First-principles data

With PBEsol+DMFT at 600 K with a fixed double counting, paramagnetic, we obtain for Ba<sub>3</sub>Ni<sub>7</sub>B<sub>2</sub> [R-3m, no. 166] a gap in the paramagnetic DMFT spectral function of 0.0 eV, a DFT+DMFT mass enhancement factor of 1.27, a Sommerfeld coefficient γ per formula unit from DMFT of 16.3 mJ/(mol K²), a largest single-axis instantaneous local moment from dynamical mean-field theory of 0.97 μ_B and a maximum persistent local moment μ<sub>loc</sub> (one Cartesian component, paramagnetic DMFT) of 0.06 μ_B. In experiments on BaFe2As2 (phase not stated), the band gap is 0 eV (a metal, no gap). Calculations on Ba-122 (BaFe<sub>2</sub>As<sub>2</sub>) (double counting: fixed, bands: r2scan, kelvin: 600) with r2SCAN+DMFT at 600 K with a fixed double counting, paramagnetic yield a gap in the paramagnetic DMFT spectral function of 0.0 eV, a maximum persistent local moment μ<sub>loc</sub> (one Cartesian component, paramagnetic DMFT) of 0.48 μ_B and a largest single-axis instantaneous local moment from dynamical mean-field theory of 1.85 μ_B. With PBEsol+DMFT at 600 K with a fixed double counting, paramagnetic, we obtain for Ti<sub>3</sub>GaC [Cmcm, no. 63] a gap in the paramagnetic DMFT spectral function of 0.0 eV, a DFT+DMFT mass enhancement factor of 1.20, a Sommerfeld coefficient γ per formula unit from DMFT of 9.8 mJ/(mol K²), a largest single-axis instantaneous local moment from dynamical mean-field theory of 1.59 μ_B and a maximum persistent local moment μ<sub>loc</sub> (one Cartesian component, paramagnetic DMFT) of 0.10 μ_B. With r2SCAN+DMFT at 600 K with J = 0.5 eV and a fixed double counting, paramagnetic, we obtain for ScNbV4In2 [P4/mmm] (j: 0.5, double counting: fixed, bands: r2scan, kelvin: 600) a gap in the paramagnetic DMFT spectral function of 0.0 eV, a DFT+DMFT mass enhancement factor of 1.48, a Sommerfeld coefficient γ per formula unit from DMFT of 33.1 mJ/(mol K²), a maximum persistent local moment μ<sub>loc</sub> (one Cartesian component, paramagnetic DMFT) of 0.62 μ_B and a largest single-axis instantaneous local moment from dynamical mean-field theory of 1.98 μ_B.